r2SCAN+rVV10 with HSE06 band edges gives the AlSb(100) (F4̄3m)/ZnTe(100) (F4̄3m) heterointerface, lattice match 2 (remark: this method missed its lab check) a band offset CBM(AlSb) − CBM(ZnTe) of -0.41 eV.